Computed values

Q: What does GGA-PBEsol give for tetragonal Cd2SnGeP4 (I-4, no. 82)?
A: The cell volume (16 atoms) is 375.5 Å³ and the volume per atom is 23.47 Å³.